SSe5Sn2Ta (P3m1, trigonal), neutral Se-site vacancy (V_Se) (site 4 of 5), 36-atom supercell / optB88-vdW / density of states within about 0.4 eV of the Fermi level 0.314 states/eV per atom
CeNpP4Sr2 (P2/m, monoclinic) / r2SCAN+rVV10 / mean Bader charge (Sr) 1.43 e / mean Bader charge (Ce) 1.72 e / mean Bader charge (Np) 1.76 e / mean Bader charge (P) -1.59 e
MnPd2Rh5 (I4/mmm, tetragonal) / DFT-r2SCAN / log moment slope with log volume 0.92 / hydrostatic bulk modulus 223 GPa
Ca3OsO6 (P21/c) / DFT-r2SCAN / bulk over shear modulus 2.13 / longitudinal sound speed 6.34 km/s / transverse sound speed 3.41 km/s / mean sound speed 3.81 km/s / Debye temperature 485 K / minimum lattice thermal conductivity 1.3 W/(m K)
CoNiGeSi3 (R3m) / DFT-HSE06 / bulk modulus 172 GPa
K2NpSbTe4 (P2/m, monoclinic) / r2SCAN+rVV10 shifted to the HSE06 gap / refractive index at 589 nm (nearly perpendicular to the ab plane) 3.11 / refractive index at 589 nm (at 8° from a) 3.69 / refractive index at 589 nm (along b) 3.89
RaPd2P4 (I4/mmm), u: 2.1, j: 0.7, double counting: fixed, bands: pbesol, kelvin: 600 / PBEsol+DMFT at 600 K with U = 2.1 eV, J = 0.7 eV and a fixed double counting, paramagnetic / paramagnet's gap by DMFT 0.0 eV / mass enhancement by DMFT 1.00 / electronic heat capacity coefficient γ by DMFT, per formula unit 4.8 mJ/(mol K²) / paramagnet's largest lasting local moment along one axis by DMFT 0.01 μB / largest instantaneous local moment along one axis by DMFT 0.787 μB
BiZn3 (Pm-3m, cubic) / r2SCAN+rVV10 / density 8.73 g/cm³ / energy above competing phases 293 meV/atom / cohesive energy 1.61 eV/atom / states at Fermi level 0.30 per eV per atom